Computed values

Si2Ge3 (space group C2/m)
functional: revTPSS
calculated smallest direct gap: 0.849 eV

MgSiAsP (space group Cc), C replacing As (C_As), at the allowed chemical potentials that minimize its formation energy
functional: r2SCAN with HSE06 band edges
remark: further charges may be stable
formation energy with Fermi level at valence band top (charge +1): 3.36 eV
formation energy with Fermi level at valence band top (charge 0): 3.14 eV
formation energy with Fermi level at valence band top (charge -1): 3.28 eV

Fe10OF19 (space group Amm2)
functional: r2SCAN+U
shear modulus: 33 GPa
Young's modulus: 90 GPa

In2RaTe4 (space group Cccm)
functional: DFT-HSE06
calculated least direct gap: 2.20 eV

TaB3 (space group C2/m), lattice parameters set to VB3 values
functional: DFT-HSE06
calculated band gap: 0.00 eV

ZnNi2Ta (space group Fm-3m)
functional: DFT-r2SCAN
shear modulus: 57.0 GPa
Young's modulus: 157 GPa
Poisson ratio: 0.37
density: 11.8 g/cm³
hydrostatic bulk modulus: 209 GPa
universal anisotropy index: 1.9

PtS (space group P42/m)
functional: DFT-r2SCAN
rms displacement along one axis (S, 0 K): 4.1 pm
rms displacement along one axis (S, 300 K): 6.5 pm
rms displacement along one axis (Pt, 0 K): 2.8 pm
rms displacement along one axis (Pt, 300 K): 6.4 pm

InTi4GeC2 (space group P-6m2)
functional: DFT-HSE06
density of states within about 0.2 eV of the Fermi level: 0.296 states/eV per atom

In2YLa (space group P4/mmm)
functional: DFT-r2SCAN
reflectance (450 nm): 61 %
reflectance (550 nm): 61 %
reflectance (633 nm): 61 %
reflectance (650 nm): 62 %

Li4SeO5 (space group C2/c), O vacancy, site 8f at 0.18 0.33 0.66
functional: DFT-HSE06
remark: further charges may be stable
transition level above valence band (+2/0): 2.47 eV
transition level below conduction band (+2/0): 2.34 eV

Sr3GeO (space group Pnma), uniaxially strained by +2.4% along [010]
functional: DFT-HSE06
remark: doubtful: the k-mesh, or the interpolation on it, may be too coarse
calculated smallest direct gap: 0.751 eV

VMg2N3 (space group Cmc21)
functional: DFT-r2SCAN
remark: signs depend on the cell's orientation
second-harmonic coefficient (d33): -25.4 pm/V
second-harmonic coefficient (d32): 10.9 pm/V
second-harmonic coefficient (d31): 7.77 pm/V

Sc4Fe3Ga16 (space group P4/mmm)
functional: DFT-r2SCAN
elastic constant (C11): 154 GPa
elastic constant (C12): 71.6 GPa
elastic constant (C13): 55.7 GPa
elastic constant (C33): 174 GPa
elastic constant (C44): 45.9 GPa
elastic constant (C66): 75.0 GPa

ZnSiAs0.75P1.25 (space group I-42d), random alloy
functional: DFT-r2SCAN
volume: 19.8 Å³ per atom

VZrHfTe4Se2 (space group P1)
functional: HISS
calculated band gap: 0.00 eV

R3m GeTe(11-20) on P3121 Te(10-10)
functional: r2SCAN+rVV10 with HSE06 band edges
valence offset (film less substrate): 0.46 eV
conduction offset (film less substrate): 0.75 eV